DFT results

Task: estimate the r2SCAN result for Sn7S5SeTe (space group R3m, no. 160).
Answer: volume of the conventional unit cell (hexagonal axes) 1088 Å³ and number of formula units Z 3

Q: What does SevenNet-0 (machine-learned potential) give for TiWNi2Zn2 (space group P-3m1, no. 164)?
A: The volume of the conventional unit cell (6 atoms) is 80.92 Å³.

Task: estimate the r²SCAN+rVV10 result for Ruddlesden–Popper LiLaTiO4.
Answer: volume of the conventional unit cell (14 atoms) 170.0 Å³

Task: estimate the r²SCAN+U result for Li4CrF6 (space group Cmmm, no. 65).
Answer: volume of the conventional unit cell 218.2 Å³, number of atoms in the cell 22 and volume per atom 9.920 Å³

Q: What does r²SCAN+rVV10 give for Y8Sn3Te4Se (space group R-3m, no. 166)?
A: The volume of the conventional unit cell (hexagonal axes) is 1390 Å³, the number of formula units Z is 3 and the volume per atom is 28.95 Å³.

Task: estimate the r2SCAN result for HfTi3Ru2Pt2Sb4 (space group C2, no. 5).
Answer: volume of the conventional unit cell (24 atoms) 474.8 Å³ and volume per atom 19.78 Å³

Task: estimate the r²SCAN+D3(BJ) result for InGaGe (space group P63/mmc, no. 194) (remark: doubtful: it relaxed to a cell whose proportions differ from the given one's by over 8%).
Answer: volume of the conventional unit cell (Z = 2) 138.8 Å³ and volume per atom 23.13 Å³

Task: estimate the r2SCAN result for Ga3AlN4 (space group P-4m2, no. 115).
Answer: volume of the conventional unit cell (8 atoms) 89.04 Å³

Q: What does PBEsol give for LiIrGa2 (space group Fm-3m, no. 225)?
A: The volume of the conventional unit cell (16 atoms) is 217.8 Å³ and the volume per atom is 13.61 Å³.

Task: estimate the PBEsol result for Sr3Mg2As4 (space group C2/m, no. 12).
Answer: volume of the conventional unit cell (18 atoms) 466.6 Å³

Task: estimate the r2SCAN result for RhNi3Ag2 (space group Amm2).
Answer: volume of the conventional unit cell 160.8 Å³ and number of atoms in the cell 12

Q: What does r2SCAN give for Sr2NpO2N2 (space group I4/mmm, no. 139)?
A: The volume of the conventional unit cell is 226.8 Å³, the number of formula units Z is 2 and the volume per atom is 16.20 Å³.

Task: estimate the SevenNet-l3i5 (machine-learned potential) result for KRbAsOF5 (space group Imm2).
Answer: volume of the conventional unit cell (18 atoms) 323.8 Å³ and volume per atom 17.99 Å³

Q: What does CHGNet 0.3.0 (machine-learned potential) give for PbSnSSe (space group R3m, no. 160)?
A: The volume of the conventional unit cell (hexagonal axes, Z = 6) is 658.2 Å³.

Q: What does r²SCAN+rVV10 give for C14H19IN2 (space group P-1)?
A: The volume of the conventional unit cell (72 atoms) is 686.2 Å³.

Task: estimate the HSE06 result for Y2TeS (space group P63/mmc, no. 194).
Answer: volume of the conventional unit cell (8 atoms) 196.6 Å³

Task: estimate the r2SCAN result for BaCaNi2Si2 (space group P4mm).
Answer: volume of the conventional unit cell (6 atoms) 139.9 Å³ and volume per atom 23.32 Å³

Q: What does r2SCAN give for Lu2BiSbO8 (space group C2, no. 5)?
A: The volume of the conventional unit cell is 296.3 Å³, the number of atoms in the cell is 24 and the volume per atom is 12.35 Å³.

Task: estimate the PBE result for MgSnN2 (space group R-3m, no. 166).
Answer: volume of the conventional unit cell (hexagonal axes) 137.9 Å³, number of atoms in the cell 12 and volume per atom 11.49 Å³

Task: estimate the PBEsol result for ZnAl (space group Fd-3m).
Answer: volume of the conventional unit cell 254.1 Å³ and number of atoms in the cell 16

Q: What does PBEsol give for MoSTe (space group R3m, no. 160)?
A: The volume of the conventional unit cell (hexagonal axes, 9 atoms) is 185.3 Å³.

Task: estimate the PBE result for CO2 (space group P42/mnm).
Answer: volume of the conventional unit cell (Z = 2) 61.68 Å³

Q: What does r²SCAN+rVV10 give for In2CdF4 (space group I4/mmm)?
A: The volume of the conventional unit cell is 226.2 Å³ and the number of atoms in the cell is 14.

Q: What does r²SCAN+U give for KV2F6 (space group P4/mmm)?
A: The volume of the conventional unit cell (Z = 1) is 128.8 Å³.